When monoclinic Ca₂Ni₂Ga (C2/c, monoclinic) is calculated with r2SCAN meta-GGA, the shear modulus is 30.8 GPa, the Young modulus is 79.9 GPa, the Poisson's ratio is 0.30, the calculated density is 4.66 g/cm³, the inverse volume compressibility is 65.2 GPa and the universal anisotropy index A^U is 0.24.
When elpasolite Cs₂KScCl₆ (Fm3̄m, cubic) is calculated with r2SCAN+rVV10, the shear modulus is 11.0 GPa, the Young modulus is 28.5 GPa, the Poisson's ratio is 0.29, the calculated density is 2.96 g/cm³, the inverse volume compressibility is 22.9 GPa and the universal anisotropy index A^U is 2.3.
We ran r2SCAN meta-GGA on tetragonal MgPd₄Pt₃₅ (I4/m, tetragonal) and found that its shear modulus is 64 GPa and its Young modulus is 178 GPa.
We ran r2SCAN meta-GGA on Sc2PSe (R-3m) and found that its shear modulus is 64.7 GPa, its Young modulus is 158 GPa, its Poisson's ratio is 0.22, its calculated density is 4.23 g/cm³, its inverse volume compressibility is 93.9 GPa and its universal anisotropy index A^U is 0.35.